Simulation summary

CrB-type vanadium monoboride (Cmcm)
functional: vdW-DF3-opt2
unit cell volume: 71.72 Å³
number of formula units Z: 4
volume per atom: 8.966 Å³

Y4InN3 (P63/mmc)
functional: r²SCAN
unit cell volume: 286.2 Å³
number of atoms in the cell: 16

hafnium zirconium tin oxide Hf2ZrSnO8 (P1)
functional: vdW-DF-C09
unit cell volume: 141.2 Å³
number of formula units Z: 1

Sr4Li3Sn intermetallic (Pmm2)
functional: r²SCAN
remark: doubtful: the cell isn't fully relaxed
unit cell volume: 303.3 Å³
number of atoms in the cell: 8

rock salt hafnium nitride
functional: vdW-DF3-opt2
unit cell volume: 92.38 Å³
number of atoms in the cell: 8

Ca2La3Rh2 intermetallic (C2/m)
functional: r²SCAN
unit cell volume: 426.6 Å³
number of formula units Z: 2

niobium tungsten vanadium carbide NbWVC3 (Cm)
functional: r2SCAN+SOC
unit cell volume (Z = 2): 125.6 Å³

Ga7P3AsSb3 (R3m)
functional: r²SCAN
unit cell volume (hexagonal axes, 42 atoms): 1015 Å³
volume per atom: 24.17 Å³

Sc4ZrAg5 (P4/mmm)
functional: HSE12s
unit cell volume: 203.7 Å³
number of atoms in the cell: 10

calcium lanthanum silicide CaLaSi2 (Cmcm)
functional: PBEsol
unit cell volume: 383.6 Å³
number of formula units Z: 4
volume per atom: 23.98 Å³

Sc4NiRu2 (R-3m)
functional: r²SCAN
unit cell volume (hexagonal axes, 21 atoms): 379.9 Å³
volume per atom: 18.09 Å³

barium zinc silicide Ba3ZnSi2 (P2_1/c)
functional: HSE06
unit cell volume (Z = 4): 910.3 Å³